According to DFT (PBEsol), CaCdO2 [P4/mmm] has a volume of the conventional unit cell (Z = 1) of 52.77 Å³.